Calculated properties

LaLi3O3 (space group P21/m, #11) by r2SCAN -> net magnetic moment 0.00 μB per formula unit
LISe (space group R-3m, #166) by r²SCANh -> net magnetic moment 0.00 μB per formula unit
Pt2Ta4N3 (space group P63/mmc) by PBEsol -> net magnetic moment 0.00 μB per formula unit
Mg2MnSc2V3O19P4HF (space group P1, #1) by r²SCAN+U -> net magnetic moment 0.00 μB per formula unit
LiAgGaF5 (space group C2/c) by r2SCAN -> net magnetic moment 0.00 μB per formula unit
Tc2MgLi2O6 (space group P21, #4) by r2SCAN -> net magnetic moment 0.00 μB per formula unit
quartz-type boron phosphate (space group P3221, #154) by PBE -> net magnetic moment 0.00 μB per formula unit
Mn3PtO6 (space group Cmmm) by r²SCAN+U -> net magnetic moment 11.23 μB per formula unit